First-principles data

Ag2In2SeS3 (C2), F on S's site, site 2b at 0 0.25 0.5, in the growth that favours it most
functional: r2SCAN+rVV10 with HSE06 band edges
remark: further charges may be stable
midgap formation energy: 1.01 eV

K4(H2P2O7)2·H2O (C2/c), Na on K's site, site 8f at 0.22 0.41 0.37, in the growth that favours it most
functional: r2SCAN with HSE06 band edges
midgap formation energy: 0.10 eV

Li2HfO3 (C2/c), O vacancy, site 8f at 0.23 0.42 0.51, in the growth that favours it most
functional: r2SCAN with HSE06 band edges
midgap formation energy: -0.92 eV

CdHgMg2S4 (I-42m, no. 121), V_Mg center, at the allowed chemical potentials that minimize its formation energy
functional: r2SCAN with HSE06 band edges
remark: further charges may be stable
midgap formation energy: 2.14 eV

CaB2C2 (I4/mcm, no. 140), La_Ca center, at the allowed chemical potentials that minimize its formation energy
functional: r2SCAN with HSE06 band edges
midgap formation energy: -0.33 eV

chalcopyrite ZnSiAs2 (I-42d), Si vacancy, in the growth that favours it most
functional: r2SCAN with HSE06 band edges
remark: further charges may be stable
midgap formation energy: 2.17 eV

SrCa4O5 (C2/m), N on O's site, site 2c at 0 0 0.5, in the growth that favours it most
functional: r2SCAN with HSE06 band edges
midgap formation energy: 1.02 eV

A-type Y2O3, O_i center, at the allowed chemical potentials that minimize its formation energy
functional: r2SCAN with HSE06 band edges
midgap formation energy: 1.08 eV